At the r2SCAN+rVV10 level, RbNa2Sn2Br7 (space group Imm2, orthorhombic) shows a mean Bader charge (Rb) of 0.91 e, a mean Bader charge (Na) of 0.87 e, a mean Bader charge (Sn) of 1.17 e and a mean Bader charge (Br) of -0.71 e.

At the r2SCAN level, KCeF5 (space group Immm, orthorhombic) shows a mean Bader charge (K) of 0.92 e, a mean Bader charge (Ce) of 2.64 e and a mean Bader charge (F) of -0.71 e.

At the r2SCAN level, Ti4IrS8 (space group C2/m, monoclinic) shows a mean Bader charge (Ti) of 1.75 e, a mean Bader charge (Ir) of 0.54 e and a mean Bader charge (S) of -0.94 e.

According to r2SCAN+rVV10, CsKNbSe2S (space group C2/m, monoclinic) has a mean Bader charge (Cs) of 0.80 e, a mean Bader charge (K) of 0.83 e, a mean Bader charge (Nb) of 1.59 e, a mean Bader charge (Se) of -1.07 e and a mean Bader charge (S) of -1.09 e.

At the r2SCAN+rVV10 level, Ac3US7 (space group Cmcm) shows a mean Bader charge (Ac) of 2.12 e, a mean Bader charge (U) of 2.20 e and a mean Bader charge (S) of -1.22 e.

At the r2SCAN level, Mg3UN4 (space group I4/mmm, tetragonal) shows a mean Bader charge (Mg) of 1.71 e, a mean Bader charge (U) of 2.46 e and a mean Bader charge (N) of -1.90 e.

At the r2SCAN level, La5Ni2Ga3 (space group Cmcm, orthorhombic) shows a mean Bader charge (La) of 1.00 e, a mean Bader charge (Ni) of -0.84 e and a mean Bader charge (Ga) of -1.10 e.

According to r2SCAN, MgCuP (space group P-62m, hexagonal) has a mean Bader charge (Mg) of 1.67 e, a mean Bader charge (Cu) of 0.04 e and a mean Bader charge (P) of -1.71 e.

According to r2SCAN, Pd3Pt4Sb (space group I4/mmm, tetragonal) has a mean Bader charge (Pd) of 0.05 e, a mean Bader charge (Pt) of -0.29 e and a mean Bader charge (Sb) of 1.01 e.

According to r2SCAN, Sc2MgAu (space group P4/mmm, tetragonal) has a mean Bader charge (Sc) of 1.37 e, a mean Bader charge (Mg) of 1.10 e and a mean Bader charge (Au) of -2.98 e.

According to r2SCAN, Y8PtSe3S4 (space group R-3m) has a mean Bader charge (Y) of 1.75 e, a mean Bader charge (Pt) of -2.52 e, a mean Bader charge (Se) of -1.57 e and a mean Bader charge (S) of -1.69 e.

According to r2SCAN+U, Cr4V2O9 (space group P-3c1, trigonal) has a mean Bader charge (Cr) of 1.86 e, a mean Bader charge (V) of 1.96 e and a mean Bader charge (O) of -1.26 e.